## CdSbSe2Cl [C2/m]
DFT-HSE06 results
atomic volume: 28 Å³ per atom